Calculated properties

We ran DFT (r2SCAN) on ScMn<sub>2</sub>Al [P4mm, no. 99] and found that its magnetic moment is 0.00 μB/atom.
We ran DFT (r2SCAN) on K<sub>2</sub>BiNpO<sub>6</sub> [Fm-3m, no. 225] and found that its energy above hull is 36 meV/atom, its cohesive energy is 4.74 eV/atom, its density is 6.35 g/cm³ and its formation energy with spin-orbit coupling is -2.185 eV/atom.
When interstitial N in InGa3N4 [P3m1] is calculated with r²SCAN with HSE06 band edges, the unpaired electrons (charge +1) is 2 and the unpaired electrons (charge 0) is 1.
When CaAlN [P4/nmm, no. 129] is calculated with r²SCAN, from the optical spectrum, the plasma energy of the free electrons is 4.85 eV.
We ran DFT (r2SCAN) on a (110)-oriented C<sub>2</sub>H<sub>7</sub>B<sub>7</sub>P<sub>2</sub>ICl surface [P2<sub>1</sub>/c, no. 14] and found that its surface energy is 0.03 J/m2.
When the (110) surface of Ni7Pt [Fm-3m] (ending in half a plane of Ni over Ni3Pt) is calculated with DFT (r2SCAN), the tensile surface stress averaged over directions is 2.3 N/m.
We ran optB86b-vdW on perovskite CaSnO<sub>3</sub> and found that its formation energy is -2.45 eV/atom.
We ran DFT (r2SCAN) on BaPd<sub>2</sub>Ge<sub>2</sub> [Cmcm, no. 63] and found that its volume is 23.3 Å³/atom.
When Ga<sub>4</sub>NAs<sub>2</sub>P [R3m, no. 160] is calculated with DFT (PBEsol), the lowest optical phonon at the zone centre (negative if imaginary) is 50.14 cm⁻¹.
We ran DFT (r2SCAN) on LaLuMn<sub>4</sub>Ge<sub>4</sub> [P4/mmm, no. 123] and found that its shear modulus is 50 GPa and its Young's modulus is 125 GPa.
We ran HISS on VAu7 [Fm-3m] and found that its volume is 17.6 Å³/atom.
When Cu<sub>2</sub>SnTe<sub>3</sub> [Imm2, no. 44] is calculated with r²SCAN+rVV10, the permittivity at 633 nm (ε1) is 9.2 and the permittivity at 633 nm (ε2) is 6.9.
We ran DFT (r2SCAN) on natrolite (Na<sub>2</sub>Al<sub>2</sub>Si<sub>3</sub>O<sub>10</sub>·2H<sub>2</sub>O) and found that its highest polar longitudinal frequency is 3703 cm-1.
When RbLaSeS [R3m, no. 160] is calculated with r²SCAN+rVV10, the formation energy is -2.13 eV/atom.
We ran DFT (r2SCAN) on Li<sub>2</sub>SrThF<sub>8</sub> [I-4, no. 82] and found that its energy above hull is 16 meV/atom, its cohesive energy is 5.47 eV/atom, its density is 4.97 g/cm³ and its formation energy with spin-orbit coupling is -3.980 eV/atom.
When MnGe<sub>2</sub>Te<sub>4</sub> [R-3m, no. 166] is calculated with r²SCAN, for the best-conducting or the mean polarisation (remark: above a zero of ε1 at 0.60 eV that is too damped to count), the energy of the lowest plasmon for the best-conducting or the mean polarisation is 16.81 eV.
When Zr<sub>2</sub>FePtBi<sub>2</sub> [I-42d, no. 122] (at 600 K) is calculated with DFT (r2SCAN), the frequency below which heat is carried (50%) is 48 cm-1 and the frequency below which heat is carried (90%) is 101 cm-1.
We ran DFT (r2SCAN) on Y<sub>2</sub>Fe<sub>2</sub>CP<sub>2</sub> [C2/m, no. 12] and found that its bulk modulus is 97 GPa.
We ran MACE-MPA-0 (machine-learned potential) on Pd<sub>2</sub>CuSn<sub>4</sub> [R-3m, no. 166] (+1.6% biaxial strain in the (10-10) plane) (remark: without LO-TO splitting) and found that its highest zone-center phonon is 182 cm-1.
When the point defect F<sub>O</sub> in Na<sub>2</sub>S<sub>2</sub>O<sub>3</sub> [P2<sub>1</sub>/c, no. 14] (site 4e at 0.16 0.7 0.12) is calculated with hybrid DFT (HSE06), the transition level above valence band (+1/-1) is 2.23 eV and the transition level below conduction band (+1/-1) is 3.46 eV.
We ran HSE06 + spin-orbit coupling on the Ge–Si<sub>0.46875</sub>Ge<sub>0.40625</sub>Sn<sub>0.125</sub> heterointerface on a (110) Ge substrate and found that its electron barrier from the first layer into the second is -0.122 eV, its hole barrier from the first layer into the second is 0.194 eV, its theoretical first layer's gap is 0.716 eV and its theoretical second layer's gap is 0.789 eV.
When PtSi [Cmcm] is calculated with DFT (r2SCAN), the theoretical band gap is 0.00 eV. In the lab, PtSi (B31, Pnma) shows a band gap of 0 eV (a metal, no gap).
We ran DFT (PBEsol) on MgYAu2Cd2 [P-3m1] and found that its lowest optical phonon at the zone centre (negative if imaginary) is 51.30 cm⁻¹.
When Y6P5S [C2/m] is calculated with DFT (r2SCAN), the electrons per atom (filled shells, Y 4d) is 2.0, the electrons per atom (filled shells, P 3p) is 4.0, the band centre from the Fermi level (filled shells, P 3p) is -2.90 eV, the electrons per atom (filled shells, S 3p) is 4.7 and the band centre from the Fermi level (filled shells, S 3p) is -4.69 eV.
When Ca<sub>3</sub>Sb<sub>2</sub> [P-3m1, no. 164] is calculated with hybrid DFT (HSE06), the theoretical band gap is 1.33 eV.
When ScCo<sub>2</sub>RuB [P4/mmm, no. 123] is calculated with DFT (r2SCAN), the colour CIELAB (L*) is 78, the colour CIELAB (a*) is -2, the colour CIELAB (b*) is 0.00 and the colour CIELAB (C*) is 2.
When Cs<sub>2</sub>PbCu<sub>2</sub>Br<sub>6</sub> [C2/m, no. 12] is calculated with r²SCAN+rVV10 shifted to the HSE06 gap, the refractive index at long wavelengths is 1.98, the electronic permittivity is 3.91, the refractive index at 589 nm is 2.08, the birefringence at long wavelengths is 0.073, the birefringence at 589 nm is 0.096 and the Abbe number is 11.
When the 2D heterostructure TeO<sub>2</sub>/SnS is calculated with HSE06 with r²SCAN's spin-orbit shift, the theoretical lower sheet's gap is 2.126 eV and the theoretical upper sheet's gap is 3.665 eV.
When C<sub>22</sub>H<sub>18</sub>Cl<sub>2</sub>N<sub>2</sub>Pd [P-1, no. 2] (at 6 GPa) is calculated with rVV10, the lowest optical phonon at the zone centre (negative if imaginary) is 71.89 cm⁻¹.
We ran DFT (r2SCAN) on Pr2(C2O4)(HPO3)2·4H2O [P-1] (remark: The zero-point shift is larger than 1.5 eV, far beyond any that we have tested, so it's doubtful; By 300 K the gap moves by over half of itself, which is too much for a theory of second order) and found that its rms displacement along one axis (H, 0 K) is 14.7 pm, its rms displacement along one axis (H, 300 K) is 20.6 pm, its rms displacement along one axis (C, 0 K) is 5.9 pm, its rms displacement along one axis (C, 300 K) is 11.7 pm, its rms displacement along one axis (O, 0 K) is 7.4 pm and its rms displacement along one axis (O, 300 K) is 15.4 pm.
When BaSrMg<sub>2</sub>Ta<sub>2</sub>N<sub>6</sub> [Pmmn, no. 59] is calculated with DFT (PBEsol), the magnetic moment is 0.00 μB/atom.
When LiAgSiF6 [P-31c, #163] is calculated with DFT (r2SCAN), the hole mass (in the ab plane) is 7.7 m_e and the hole mass (along c) is 3.8 m_e.